First-principles data

Compound & Space group & Method & Result \\
\hline
Ta$_{2}$VW$_{3}$ & P4/mmm & PBEsol & cell volume V (Z = 1) 94.61 Å³ \\
Sr$_{2}$HfPtO$_{6}$ & C2/m & MS0 & cell volume V 258.9 Å³; number of formula units Z 2; volume per atom 12.95 Å³ \\
NbZr$_{2}$TiO$_{8}$ & I$\bar{4}$ & SevenNet-0 (machine-learned potential) & cell volume V 273.2 Å³; number of atoms in the cell 24 \\
ScBSe$_{3}$ & I$\bar{4}$m2 & PBE & cell volume V (10 atoms) 206.4 Å³ \\
MoO$_{3}$·H$_{2}$O & Cmc2$_{1}$ & r2SCAN+D4 & cell volume V (28 atoms) 295.1 Å³ \\
BaCuSn$_{2}$Ge & I4mm & HSE06 & cell volume V (10 atoms) 249.3 Å³ \\
HgZn15Ga2Al2S16Cl12 & P-4 & r2SCAN+rVV10 & cell volume V (48 atoms) 1042 Å³ \\
Sr$_{4}$BiSbO & Cmcm & r2SCAN+rVV10 & cell volume V (Z = 4) 859.6 Å³ \\